At the r²SCAN level, tetragonal Ta4CoSi (#97) (-1.6% [110] uniaxial strain) shows a density of states within about 0.2 eV of the Fermi energy of 0.832 states/eV per atom, an elastic strain energy of 3.972 meV/atom and a uniaxial stress (tension positive) of -5.227 GPa.
According to MACE-MPA-0 (machine-learned potential), tetragonal Cu2NiCo (#123) has a cell volume per atom of 11.5 Å3/atom.
According to HSE06, trigonal In2AgSn2 (#156) (remark: doubtful: it includes the strain energy of another functional's geometry) has an enthalpy of formation of 0.10 eV atom⁻¹.
At the r2SCAN+rVV10 level, I4/mmm In(101) on Pnma LaInO3(110) (remark: this method failed a lab check: work of separation) shows a work of separation W_sep of 1.01 J/m².
According to r²SCAN, cubic ZnBe3Te4 (#215) has a C11 of 91.8 GPa, a C12 of 39.0 GPa and a C44 of 45.5 GPa.
At the PBEsol level, trigonal ordered InP0.5As0.25Sb0.25 (#156) shows a bulk modulus of 55 GPa.
According to r²SCAN, RbNbO(P2O7) (P21/c) has a cell volume per atom of 15.6 Å3/atom.
At the r2SCAN+U level, cubic BiCu3O4 (#223) shows a bismuth electric field gradient (V_zz) of 0.00 ×10²¹ V/m², a copper electric field gradient (V_zz) of 3.42 ×10²¹ V/m², an asymmetry parameter η of the Cu EFG tensor of 0.00, a size of the Cu NMR quadrupolar coupling C_Q of 18.2 MHz, a maximum copper nuclear quadrupole resonance (NQR) frequency of 9.10 MHz and an oxygen electric field gradient (V_zz) of -2.72 ×10²¹ V/m².